formula & symmetry & system & functional & remark & result \\
\hline
monoclinic zirconia & - & Nb at the Zr position adjacent to N at the O position (Nb$_{Zr}$–N$_{O}$) & r2SCAN & - & binding energy (positive if they attract) (N_O(+2) + Nb_Zr(+1) → N_O–Nb_Zr(+3)) -0.27 eV; binding energy (positive if they attract) (N_O(-1) + Nb_Zr(+1) → N_O–Nb_Zr(0)) 0.59 eV; binding energy (positive if they attract) (N_O(-1) + Nb_Zr(0) → N_O–Nb_Zr(-1)) 0.16 eV; binding energy (positive if they attract) (N_O(-1) + Nb_Zr(-1) → N_O–Nb_Zr(-2)) -0.17 eV \\
monoclinic HfO2 & P21/c & S on O's site next to interstitial F & HSE06 & S_O–F_i can rearrange into a lower defect; the host may rearrange around F_i(0); F_i can rearrange into a lower defect & binding energy (positive if they attract) (S_O(+2) + F_i(0) → S_O–F_i(+2)) 2.46 eV \\
alpha-Al2O3 & R-3c & Mg on Al's site next to interstitial H & PBE0 & - & binding energy (positive if they attract) (Mg_Al(+1) + H_i(+1) → Mg_Al–H_i(+2)) 0.60 eV; binding energy (positive if they attract) (Mg_Al(-1) + H_i(+1) → Mg_Al–H_i(0)) 0.75 eV; binding energy (positive if they attract) (Mg_Al(-1) + H_i(-1) → Mg_Al–H_i(-2)) -0.32 eV \\
α-quartz silica & - & N at the O position adjacent to B at the Si position (N$_{O}$–B$_{Si}$) & r2SCAN & B_Si–N_O(+2) has rearranged away from the named sites; the host may rearrange around B_Si–N_O(+2) & binding energy (positive if they attract) (B_Si(+1) + N_O(+1) → B_Si–N_O(+2)) 1.91 eV \\
InGaZnO$_{4}$ (IGZO) & P2/m & Sn at the Ga position adjacent to Al at the Ga position (Sn$_{Ga}$–Al$_{Ga}$), atomically ordered alloy & HSE06 & - & binding energy (positive if they attract) (Al_Ga(0) + Sn_Ga(+1) → Al_Ga–Sn_Ga(+1)) 0.02 eV \\
HfZrO$_{4}$ (HZO) & Pc & Ta at the Hf position adjacent to F at the O position (Ta$_{Hf}$–F$_{O}$), atomically ordered alloy & PBE0 & - & binding energy (positive if they attract) (F_O(+1) + Ta_Hf(+1) → F_O–Ta_Hf(+2)) -0.25 eV; binding energy (positive if they attract) (F_O(+1) + Ta_Hf(0) → F_O–Ta_Hf(+1)) -0.03 eV \\